DFT (PBEsol) run on TiCu3 (No. 123) (remark: without LO-TO splitting) finished: highest optical phonon frequency at Γ = 268 cm⁻¹
r2SCAN meta-GGA run on Bi4O7 (P-1), (100) surface, ending in half a plane of Bi2O2 over BiO2, from the bulk band edges finished: VBM depth below vacuum = 5.00 eV
r2SCAN meta-GGA run on hafnia (HfO2) (No. 61) finished: formation energy per atom = -3.79 eV per atom [experiment: HfO2 (monoclinic, P21/c): formation enthalpy = -1144.7 kJ/mol (298 K)]
r2SCAN+SOC run on Cu2In2TeS3 (No. 5), holes (remark: The undoped crystal's own electrons and holes change the coefficient by 10 μV/K or more up to 10¹⁹ per cm³ at 600 K and up to 10²⁰ at 900 K, and the second set's often at heavier doping and lower temperature too. Those values, of which some even have their sign reversed, hang on the gap, and on giving electrons and holes the same relaxation time. r2SCAN usually makes a gap too narrow. HSE06 gives these bands a gap of 1.01 eV) finished: S at carrier concentration 1e+18 cm⁻³ and T = 900 K = -120 μV/K, S at carrier concentration 1e+19 cm⁻³ and T = 900 K = 55 μV/K, S at carrier concentration 1e+20 cm⁻³ and T = 900 K = 339 μV/K, S at carrier concentration 1e+21 cm⁻³ and T = 900 K = 172 μV/K